crystal; space group; case; theory; remark; result
BaPdI4O12; P1, #1; hole carriers; r2SCAN+SOC; The holes are so heavy that they may hop rather than move in bands, which the calculation assumes; "300 K Seebeck coefficient when doped to 1e+18 carriers per cubic centimeter 762 μV/K; 300 K Seebeck coefficient when doped to 1e+19 carriers per cubic centimeter 563 μV/K; 300 K Seebeck coefficient when doped to 1e+20 carriers per cubic centimeter 365 μV/K; 300 K Seebeck coefficient when doped to 1e+21 carriers per cubic centimeter 167 μV/K"
beta-V2Cu3O8; -; at 600 K; r2SCAN; -; "frequency below which phonons contribute 50% of κ_L 59 cm⁻¹; frequency below which phonons contribute 90% of κ_L 192 cm⁻¹"